1. Pd₇Cu₄Au (P3̄m1): r2SCAN unscreened free-electron (Drude) plasma energy 3.91 eV, smallest eigenvalue of the unscreened plasma frequency tensor 3.55 eV, plasmonic FOM (−Re ε/Im ε) at 633 nm 0.53, solar-weighted absorptance of an optically thick sample 34 %, VLT (10 nm film) 28 %, hyperbolic bandwidth 0.00 eV